First-principles data

Within MS-B86bl, a (010) thin film of chromium oxide Cr2O3 (≈8-Å-thick layer) (remark: not the ground state) is found to have an electron affinity (EA) of 3.03 eV.
The (110) surface of Bi12TiO20 (I23) (ending in half a plane of Bi over 3 O, from the bulk band edges) was studied in r2SCAN meta-GGA, where its surface electron affinity (EA) equals 2.79 eV.
The (100) surface of YBiO3 (Pnma) (ending in 2 O over O, from the bulk band edges) was studied in r2SCAN meta-GGA, where its surface electron affinity (EA) equals 2.55 eV.
The (0001) surface of MgIrF6 (R-3) (ending in half a plane of Mg over 3 F, from the bulk band edges) was studied in HSE06 hybrid DFT, where its surface electron affinity (EA) equals 7.98 eV.
The (101) surface plane of ZnGa2SiAs4 (#121) (terminated by half a layer of Zn, with As beneath, from the bulk band edges) was studied in r2SCAN meta-GGA, where its surface electron affinity (EA) equals 3.69 eV.
Within HSE06 hybrid DFT, the (0001) surface plane of magnesium niobium oxide Mg3Nb6O11 (#164) (Mg-terminated, with 3 O beneath, from the bulk band edges) is found to have a surface electron affinity (EA) of 2.91 eV.
Within HSE06 hybrid DFT, the (100) surface plane of sodium chromium oxide Na3CrO4 (#121) (5.0 Å thin film) is found to have a surface electron affinity (EA) of 1.52 eV.
A 2D sheet of Te2O3F2 (#2) (layer number N = 1) was studied in DFT-LDA, where its surface electron affinity (EA) equals 4.01 eV.
Within HSE06 hybrid DFT, the (11-20) surface plane of strontium magnesium fluoride SrMg2F6 (#162) (5.2 Å thin film) is found to have a surface electron affinity (EA) of 1.67 eV.
The (10-10) surface plane of barium zinc manganese fluoride BaZnMnF6 (#149) (terminated by 2 F, with Mn beneath, from the bulk band edges) was studied in r²SCAN+U, where its surface electron affinity (EA) equals 2.29 eV.
Within LDA+U, a 2D sheet of TiP2O6F2 (#147) (layer count 2) is found to have a surface electron affinity (EA) of 4.89 eV.
The (100) surface plane of Zn3SSeTe (#44) (6.1 Å thin film) was studied in HSE06@PBE, where its surface electron affinity (EA) equals 3.43 eV.
Within r²SCAN+rVV10, the (11-20) surface plane of ordered Mg0.5Hg0.5Se (#160) (MgHgSe2-terminated, with MgHgSe2 beneath, from the bulk band edges) is found to have a surface electron affinity (EA) of 5.09 eV.
The (11-20) surface of Na2PtC2 (P-3m1) (ending in Na2PtC2 over Na2PtC2, from the bulk band edges) was studied in HSE06 hybrid DFT, where its surface electron affinity (EA) equals 3.55 eV.
Within r²SCAN+rVV10, the (10-17) surface of SiAsSe3 (R-3) (ending in Se over Se (out of SiSe), Si (out of SiSe), Se, As and Se, from the bulk band edges) is found to have a surface electron affinity (EA) of 4.08 eV.
Within r2SCAN meta-GGA, the (021) surface plane of post-perovskite MgGeO3 (terminated by half a layer of Ge, with O beneath, from the bulk band edges) is found to have a surface electron affinity (EA) of 3.73 eV.
Within HSE06 hybrid DFT, the (11-2) surface plane of calcium manganese fluoride CaMnF5 (#15) (F-terminated, with F and F beneath, from the bulk band edges) is found to have a surface electron affinity (EA) of 4.72 eV.
The (111) surface of RuIn3 (P42/mnm) (ending in half a plane of In over In, from the bulk band edges) was studied in r2SCAN meta-GGA, where its surface electron affinity (EA) equals 3.89 eV.
Within HSE06 hybrid DFT, the (0001) surface plane of strontium zinc arsenide SrZn2As2 (#164) (Zn-terminated, with As beneath, from the bulk band edges) is found to have a surface electron affinity (EA) of 3.54 eV.
Within r2SCAN meta-GGA, the (201) surface plane of ZrP2S6 (#84) (S-terminated, with S beneath, from the bulk band edges) is found to have a surface electron affinity (EA) of 4.39 eV.
Within HSE06 hybrid DFT, the (10-12) surface plane of silver zinc scandium fluoride AgZnScF6 (#163) (terminated by 2 F, with 2 F and ZnSc beneath, from the bulk band edges) is found to have a surface electron affinity (EA) of 3.30 eV.
Within r2SCAN meta-GGA, the (100) surface plane of Ti-Fe-Rh-Al compound TiFeRhAl (#216) (terminated by half a layer of FeRh, with TiAl beneath, from the bulk band edges) is found to have a surface electron affinity (EA) of 3.26 eV.
Within HSE06 hybrid DFT, the (01-4) surface plane of NbSbF10 (#2) (terminated by 4 F (out of 7 F), with 3 F (out of 7 F) and Nb2Sb2F6 beneath, from the bulk band edges) is found to have a surface electron affinity (EA) of 5.14 eV.
The (010) surface plane of C2H5AgN2O5 (#14) (terminated by 2 O, with H beneath, from the bulk band edges) was studied in HSE06 hybrid DFT, where its surface electron affinity (EA) equals 2.80 eV.